DFT-r2SCAN gives Ti2Ni9Sb [P4/mmm] a N_3d(E_F) of Ti in states/(eV·Ti atom) of 0.29, a N_3d(E_F) of Ni in states/(eV·Ni atom) of 0.33, a N_5s(E_F) of Sb in states/(eV·Sb atom) of 0.011 and a N_5p(E_F) of Sb in states/(eV·Sb atom) of 0.62.
DFT-r2SCAN gives Li3Ba2NbN4 [C2/c] (remark: without LO-TO splitting) an ω_max(Γ) of 811 cm^-1.
DFT-r2SCAN predicts that the (010) surface of RbTlSe3 [Cmc21] has an E_vac − E_VBM of 3.65 eV.
DFT-r2SCAN gives Ni2SiS4 [Fd-3m] an E_form of -0.41 eV per atom.
PET-OMAD-S (machine-learned potential) gives Mg2ZnAs2 [Ibam] (+1.5% uniaxial strain along [001]) an energy difference ΔE with respect to the unstrained lattice of 0.745 meV atom⁻¹ and a uniaxial stress (tension positive) of 0.831 GPa.
DFT-r2SCAN gives SrHfO3 [Pnma] (at 600 K) a median free path of the heat carriers of 6.3 nm, a κ-weighted median phonon speed of 2.7 km/s and a thermal-conductivity-weighted median phonon lifetime of 2.4 ps.
DFT-r2SCAN gives NbV3Mo2 [P4/mmm] a width of the photon-energy range with hyperbolic dispersion of 0.00 eV and a ⟨ε_2^inter⟩ (800–2500 nm) of 46.
DFT-r2SCAN gives CaCuGa6 [P4/mmm] a real permittivity ε′ at 633 nm of -2.1 and an imaginary relative permittivity (2nk) at 633 nm of 28.
DFT-r2SCAN predicts that TiV3W2 [P-3m1] has an imaginary part of the interband dielectric function at 0.5 eV of 45, an imaginary part of the interband dielectric function at 0.75 eV of 52, an imaginary part of the interband dielectric function at 1 eV of 56, an imaginary part of the interband dielectric function at 1.25 eV of 54, an imaginary part of the interband dielectric function at 1.5 eV of 46 and an imaginary part of the interband dielectric function at 2 eV of 33.
r²SCAN with HSE06's shift gives melt-quenched amorphous SiO2-Y2O3-Al2O3 (molar ratio 71.8:23.1:5.1) (remark: a learned potential made the glass) a computed optical band gap E_g from the Tauc plot of 6.412 eV and an optical constant n at 633 nm of 1.701.
r²SCAN+rVV10 gives CsPb3Br7 [C2/m] an elastic stiffness C46 of 4.0 GPa.
DFT-r2SCAN gives ZrNbO4F [P2221] an elastic stiffness C44 of 84.2 GPa, an elastic stiffness C55 of 38.8 GPa and an elastic stiffness C66 of 40.2 GPa.
r²SCAN+rVV10 gives cubic ZrC(100) on rhombohedral Ba2NF(0001) a shortest distance across the interface of 2.20 Å and an interface dipole of 1.33 eV.
r²SCAN+U shifted to the HSE06 gap gives Ac2ScVO6 [P21/c] a refractive index n for 589 nm light polarised at 45° to the c axis of 2.09, a n_b(589 nm) of 2.13 and a refractive index at 589 nm in a direction 11° from the a axis of 2.15.
DFT-PBEsol predicts that Cs3At2IBr3Cl3 [Cm] (remark: doubtful) has a hole effective mass m_h* harmonically averaged over directions of 1.232 m_e.
DFT-r2SCAN predicts that TaIr5 [C2/m] (lattice parameters set to TaPt5 values) has an elastic Debye temperature θ_D of 377.2 K.
HSE06 + SOC gives Pt3In7 [Im-3m] a S (undoped, 300 K) of 1 μV/K, a S (undoped, 600 K) of -3 μV/K and a S (undoped, 900 K) of -3 μV/K.
DFT-r2SCAN gives Ti3Ni3PtBi4 [Cm] a hole effective mass m_h* harmonically averaged over directions of 0.720 m_e and a formation energy referenced to the I-42m phases of Ti3Pt4Bi4 and Ti3Ni4Bi4 of 9.342 meV atom⁻¹.
DFT-HSE06 gives Sn2Se3S [R-3m] a computed band gap E_g of 1.04 eV.
DFT-HSE06 predicts that (BBrCl2)(BCl3) [Pm] has a computed band gap E_g of 5.37 eV.
r²SCAN+rVV10 predicts that BaSrCd4N4 [C2/m] has a formation energy referenced to the P-3m1 phases of SrCd2N2 and BaCd2N2 of 11.52 meV atom⁻¹.
DFT (LDA) predicts that NaVF3 [Imma] (remark: doubtful: it includes the strain energy of another functional's geometry) has an E_form of -2.67 eV per atom.
r²SCAN+U gives RbNpNbO6 [Imma] a shortest Nb–O bond length of 1.95 Å, a shortest Np–O bond length of 2.04 Å and a shortest Rb–O bond length of 3.23 Å.
r²SCAN+rVV10 predicts that a Ca5Bi3O(100) slab [I4/mcm] (top layer Ca2Bi, then CaBiO) has an E_surf of 0.71 J m⁻².